Computed values

Within the Wannier-Mott model (on r²SCAN's masses and permittivity), TlNaS3 (Cmc21) (remark: by the Wannier-Mott model) is found to have a first singlet exciton binding energy using G0W0 levels of 0.046 eV.